1. Mn$_{2}$Fe(001) slab (C2/m, no. 12), film thickness 11.2 Å: MEAM (force field) surface energy 1.8 J/m²
2. Zr$_{2}$Co$_{2}$Al(100) slab (Immm, no. 71), film thickness 8.0 Å: PBEsol surface energy 2.1 J/m²
3. HfFe$_{4}$Ge$_{2}$(100) slab (P4$_{2}$/mnm, no. 136), film thickness 10.4 Å: HSE12s (remark: doubtful: it includes the strain energy of another functional's geometry) surface energy 1.3 J/m²
4. Mn2Be (I4/mcm), (332) surface: r²SCAN surface energy 2.3 J/m²
5. Mn$_{5}$CuGa$_{4}$(103) slab (P4/mmm, no. 123): r²SCAN surface energy 1.3 J/m²
6. Th$_{3}$SnO$_{8}$(11$\bar{1}$) slab (P2/c, no. 13): r²SCAN surface energy 1.2 J/m²
7. stannite CuZn2GaSe4 (I-42m), (102) surface: r²SCAN surface energy 0.5 J/m²
8. SrCu$_{2}$GeSe$_{4}$(031) slab (Ama2, no. 40): r²SCAN (remark: may be polar) surface energy 0.5 J/m²
9. TaMoN$_{2}$(11$\bar{2}$0) slab (P$\bar{6}$m2, no. 187), film thickness 7.2 Å: r²SCAN surface energy 2.7 J/m²
10. CaFeGaO$_{4}$(001) slab (Cmcm, no. 63), terminated by a half-occupied layer of CaO$_{2}$, with FeGaO$_{2}$, CaO$_{2}$, FeGaO$_{2}$, CaO$_{2}$, FeGaO$_{2}$, CaO$_{2}$ and FeGaO$_{2}$ beneath: r2SCAN+U surface energy 1.1 J/m²
11. HfTaRe2 (Fm-3m), (111) surface: r²SCAN surface energy 3.5 J/m²
12. GeAsSe(100) slab (C2/m, no. 12), Se-terminated, with As beneath: r2SCAN+rVV10 surface energy 0.2 J/m²